Calculated properties

Q: What does r2SCAN give for NbVB4 (P6/mmm)?
A: The phonon-limited resistivity at 300 K along the most conductive direction (r2SCAN) is 10.10 μΩ-cm, the r2SCAN electrical resistivity anisotropy ratio (max/min) is 1.12, the phonon contribution to the resistivity at 77 K (Ziman formula, r2SCAN meta-GGA) is 0.64 μΩ-cm, the temperature coefficient of the phonon-limited resistivity at 300 K is 0.466 % per K, the τ_Drude (300 K, r2SCAN) is 10.7 fs and the r2SCAN plasma frequency is 6.61 eV.